DFT results

At the PET-OMAD-S (machine-learned potential) level, triclinic YIn2Hf3C5N (space group No. 1) shows a volume of the unit cell of 158.3 Å³ and a number of atoms in the cell of 12.
According to vdW-DF-cx, Mn2SiO4 (space group Pnma) has a volume of the unit cell (28 atoms) of 320.0 Å³ and a volume per atom of 11.43 Å³.
At the r2SCAN+D4 level, orthorhombic Si2H5Cl (space group No. 36) shows a volume of the unit cell of 533.4 Å³ and a number of atoms in the cell of 32.
According to rVV10, C10H10Cl2ZnN6O2 (space group P-1) has a volume of the unit cell (Z = 1) of 316.2 Å³.